## Ba5RhP (P21/m)
r²SCAN+rVV10 results
Ba 5d partial density of states at the Fermi level per eV per Ba atom: 0.42
Rh 4d partial density of states at the Fermi level per eV per Rh atom: 0.15
P 3p partial density of states at the Fermi level per eV per P atom: 0.060

## monoclinic SrGeVO5 (C2/c)
r²SCAN+U results
nearest-neighbour bond length d(Ge–O): 1.76 Å
nearest-neighbour bond length d(V–O): 1.83 Å
nearest-neighbour bond length d(Sr–O): 2.51 Å

## hafnium disulfide (0001) on silver aluminum sulfide (110)
r²SCAN+rVV10 results
work of separation W_sep: 0.205 J/m^2
d_min (film–substrate): 3.33 Å
dipole-induced potential shift at the interface: -0.0145 eV

## rhombohedral RbTl2VBr6 (R-3)
r²SCAN+U+rVV10 results
electron effective mass for density of states calculations: 3.2 mₑ
300 K effective density of conduction-band states N_C: 1.5e+20 cm^-3
E(next same-spin CB) − E(lowest CB): 1.36 eV
E_CBM(opposite spin) − E_CBM: 1.27 eV
effective hole mass: 4.7 mₑ
effective hole mass for density of states calculations: 5.7 mₑ

## YFe4Ge6 (I-42m)
DFT (r2SCAN) results
per-atom electron population of the occupied Y(4d) states: 2.2
yttrium 4d band centre (filled states only, Fermi level at zero): -3.31 eV
per-atom electron population of the occupied Fe(3d) states: 7.0
iron 3d band centre (filled states only, Fermi level at zero): -2.05 eV
per-atom electron population of the occupied Ge(4s) states: 1.5
germanium 4s band centre (filled states only, Fermi level at zero): -8.84 eV

## Sr2PdCu3Sb4 (P-4m2)
DFT (r2SCAN) results
electronic DOS at the Fermi energy: 0.37 per eV per atom

## SrCaMgP2 (Cmc21), electrons
r²SCAN + spin-orbit coupling results
maximum power factor per unit relaxation time (PF/τ) for Seebeck magnitudes ≥ 100 μV/K at 300 K: 3.7 ×10¹⁰ W/(m K² s)
maximum power factor per unit relaxation time (PF/τ) for Seebeck magnitudes ≥ 100 μV/K at 600 K: 10 ×10¹⁰ W/(m K² s)
maximum power factor per unit relaxation time (PF/τ) for Seebeck magnitudes ≥ 100 μV/K at 900 K: 23 ×10¹⁰ W/(m K² s)

## NdAgPb (P63mc), holes
r²SCAN + spin-orbit coupling results
remark: The undoped crystal's own electrons and holes change the coefficient by 10 μV/K or more up to 10²⁰ per cm³ at 300 K, up to 10²⁰ at 600 K and up to 10²⁰ at 900 K, and the second set's often at heavier doping and lower temperature too. Those values, of which some even have their sign reversed, hang on the overlap, and on giving electrons and holes the same relaxation time. r2SCAN can close a real gap. In the DFT code and without spin-orbit coupling, HSE06 gives these bands no gap
Seebeck coefficient S at T = 300 K and doping concentration 1e+18 cm⁻³: -21 μV K⁻¹
Seebeck coefficient S at T = 300 K and doping concentration 1e+19 cm⁻³: -21 μV K⁻¹
Seebeck coefficient S at T = 300 K and doping concentration 1e+20 cm⁻³: -19 μV K⁻¹
Seebeck coefficient S at T = 300 K and doping concentration 1e+21 cm⁻³: 13 μV K⁻¹

## rhombohedral MgAl2Se4 (R-3m), Co incorporated on the Mg sublattice (CoMg)
r²SCAN+rVV10 with HSE06 band edges results
(0/1+) level relative to the valence band maximum: 0.64 eV
(0/1+) level's depth below the conduction band minimum: 1.44 eV
(1−/0) level relative to the valence band maximum: 1.95 eV
(1−/0) level's depth below the conduction band minimum: 0.13 eV

## monoclinic Dy2O3 (C2/m), Mg incorporated on the Dy sublattice (MgDy), 4i site at (0.47, 0, 0.19)
r²SCAN with HSE06 band edges results
ZPL (e⁻ capture at q = 0): 4.60 eV
Franck-Condon shift d_FC for capture of an electron by a center of charge 0: 1.08 eV
mean energy of the phonons coupled to electron capture by a center of charge 0: 50 meV
S (Huang–Rhys, lower bound) for e⁻ capture at q = 0: 21.7
classical NMP barrier (e⁻ capture, initial charge state 0): 2.89 eV
emission peak energy for radiative electron capture in charge state 0: 3.53 eV

## germanium nitride (10-10) with a scandium trialuminide (110) overlayer
r²SCAN+rVV10 with HSE06 band edges results
remark: this method failed a lab check: a barrier's change between two metals on one substrate
electron injection barrier: 1.12 eV
hole injection barrier: 2.71 eV

## cubic ScMgRhPd (F-43m)
DFT (r2SCAN) results
E_form: -0.8 eV/atom

## a-Si-Zr-Ca-Zn-O (cation ratio Si:Zr:Ca:Zn = 62:21:12:5)
DFT (r2SCAN) results
remark: a learned potential made the glass
static dielectric constant: 8.517

## a-Si0.292C0.708:H (28 at.% H, mass density 2.037 g cm⁻³)
r²SCAN+rVV10 results
remark: a learned potential made the glass; the alloy has partly unmixed
Cahill-Pohl minimum thermal conductivity at 300 K: 1.6 W/(m K)
Cahill-Pohl lower limit to the thermal conductivity at high T: 2.2 W/(m K)
longitudinal speed of sound: 8.35 km s⁻¹
transverse speed of sound: 4.95 km s⁻¹

## amorphous Ta56Au35Ti9
DFT (r2SCAN) results
remark: a learned potential made the glass; some cells are partly ordered; this method failed its lab check
total thermal conductivity (T = 100 K): 1.76 W/(m K)
total thermal conductivity (T = 150 K): 2.50 W/(m K)
total thermal conductivity (T = 200 K): 3.23 W/(m K)
total thermal conductivity (T = 250 K): 3.95 W/(m K)
total thermal conductivity (T = 400 K): 6.14 W/(m K)
total thermal conductivity (T = 500 K): 7.62 W/(m K)

## Ta3Mo (P4/mmm)
LDA+SOC results
calculated VBM–CBM gap: 0.0 eV

## Ac2O2(O2) (C2/m)
r²SCAN shifted to the HSE06 gap results
static refractive index n(0): 1.91
optical dielectric constant: 3.63
refractive index at 589 nm: 1.93
double refraction at long wavelengths: 0.089
Δn at 589 nm: 0.096
Abbe's number: 47

## trigonal Sr3Al2SnO9 (P-3m1)
hybrid DFT (HSE06) results
max. abs. magnetic moment per O atom (within atomic spheres): 0.39 μB

## tetragonal garnet CaGeO3, H interstitial (H_i), growth conditions most conducive to defect formation
r²SCAN with HSE06 band edges results
ΔE_f(q = +1) with the Fermi energy at the VBM: -2.40 eV
ΔE_f(q = -1) with the Fermi energy at the VBM: 6.07 eV

## β-LiAl (Fd-3m), electrons
HSE06 + spin-orbit coupling results
Seebeck coefficient S at T = 300 K and doping concentration 1e+18 cm⁻³: -15 μV K⁻¹
Seebeck coefficient S at T = 300 K and doping concentration 1e+19 cm⁻³: -15 μV K⁻¹
Seebeck coefficient S at T = 300 K and doping concentration 1e+20 cm⁻³: -18 μV K⁻¹
Seebeck coefficient S at T = 300 K and doping concentration 1e+21 cm⁻³: -29 μV K⁻¹

## cubic Y2Sc6O (Fm-3m)
DFT (r2SCAN) results
E_form: -0.6 eV/atom

## SrRh2Ge2 (I4/mmm), dilute P solute
DFT (r2SCAN) results
remark: it replaces Ge
solution energy at the solubility limit: 0.03 eV
volume change ΔV: -2.8 Å³ per solute atom

## cubic Mg8Pt4B (Fd-3m)
DFT (r2SCAN) results
main component V_zz of the EFG tensor at B: 0.00 ×10²¹ V/m²

## InP, vacancy-assisted diffusion of substitutional Zr on In sites, q = -2
DFT (r2SCAN) results
3D migration barrier: 1.63 eV
energy of the highest saddle point for an impurity jump: 0.80 eV